Computed values

Compound & Space group & Case & Functional & Remark & Electronic specific heat coefficient C$_{el}$/T [mJ/(mol K²)] \\
\hline
A15 Cr$_3$Pt & - & - & PBEsol+DMFT & - & 24.192 \\
Ir2Ni2GeSi & P4mm & - & PBEsol+DMFT & - & 16.356 \\
orthorhombic Hf$_6$Fe$_5$Co & Immm, no. 71 & - & PBEsol+DMFT & - & 32.78 \\
monoclinic VSeCl & P2$_1$/m, no. 11 & - & PBEsol+DMFT & doubtful: the result may owe much to the strain of another method's geometry & 15.705 \\
rhombohedral V$_2$Se$_3$ & R$\bar{3}$c, no. 167 & - & PBEsol+DMFT & - & 27.650 \\
cubic WCo$_7$ & Fm$\bar{3}$m, no. 225 & +2% biaxial strain in (001), no Poisson relaxation & PBEsol+DMFT & - & 81.92 \\
NbW3S4Se4 & P-6m2 & -3% biaxial strain in the (0001) plane & PBEsol+DMFT & - & 13.18 \\
orthorhombic Ni$_2$CuAl & Pmmm, no. 47 & (110) surface, 4.1 Å thick layer & PBEsol+DMFT & - & 6.960 \\
monoclinic Ca$_2$CuF$_8$ & C2/m, no. 12 & +1% equibiaxial strain in (010) & PBEsol+DMFT & - & 42.41 \\
YCuO3 & R-3c & - & PBEsol+DMFT & - & 4.210 \\
hexagonal ZrNb$_2$AlC$_2$ & P6$_3$/mmc, no. 194 & - & PBEsol+DMFT & - & 4.014 \\
CaFe2SiP & I4mm & - & PBEsol+DMFT & - & 13.395 \\
orthorhombic MoAs$_2$ & Cmc2$_1$, no. 36 & -2% equibiaxial strain in (001) & PBEsol+DMFT & - & 1.512 \\
tetragonal PdNiInBi & P4mm, no. 99 & - & PBEsol+DMFT & - & 5.964 \\
LiCo3C & Pm-3m & - & PBEsol+DMFT & - & 60.70 \\
tetragonal Cu$_2$CrSe$_4$ & P$\bar{4}$2m, no. 111 & - & PBEsol+DMFT & - & 1.883 \\
Ir2Rh & P-3m1 & - & PBEsol+DMFT & - & 7.191 \\
monoclinic Zr$_2$CoNi & P2$_1$/m, no. 11 & (010) surface, 8.0 Å thick layer & PBEsol+DMFT & - & 8.092 \\
tetragonal Rh$_4$Co$_5$ & I4/mmm, no. 139 & - & PBEsol+DMFT & - & 80.874 \\
ReVS2Se2 & P-6m2 & on the lattice of ZrVS2Se2 & PBEsol+DMFT & - & 16.644 \\
Heusler NbCo2Al & Fm-3m & at 8 GPa & PBEsol+DMFT & - & 24.332 \\
monoclinic BaSrCuO$_3$ & C2/c, no. 15 & - & PBEsol+DMFT & - & 0.744 \\
Ni3Ag & Pmm2 & - & PBEsol+DMFT & - & 91.64 \\
Sr2RhAl & R3m & - & PBEsol+DMFT & - & 6.972 \\
cubic HfNb$_3$Rh$_{12}$ & Im$\bar{3}$m, no. 229 & - & PBEsol+DMFT & - & 23.86 \\
tetragonal Sc$_5$Co$_4$In & P4/mmm, no. 123 & - & PBEsol+DMFT & - & 27.51 \\
cubic PdRhIn$_2$ & Fm$\bar{3}$m, no. 225 & at the lattice parameters of PdNiIn$_2$ & PBEsol+DMFT & - & 4.744 \\
ScRu3Sn2 & P-3m1 & (10-10) surface, 3.9 Å film & PBEsol+DMFT & - & 24.720 \\
tetragonal CoPd$_3$Ni$_4$ & P4/mmm, no. 123 & - & PBEsol+DMFT & - & 154.48 \\
hexagonal RuCo$_7$ & P$\bar{6}$m2, no. 187 & - & PBEsol+DMFT & - & 95.44 \\
hexagonal V$_2$RhC & P6$_3$/mmc, no. 194 & - & PBEsol+DMFT & - & 9.044 \\
tetragonal Ti$_4$O$_5$ & I4/m, no. 87 & -1% equibiaxial strain in (001) & PBEsol+DMFT & - & 11.745 \\